Simulation summary

- K3Na2AlF9 (P-3m1, No. 164): r2SCAN meta-GGA width of hyperbolic range 0.51 eV, mean interband ε2 from 800 to 2500 nm 1.3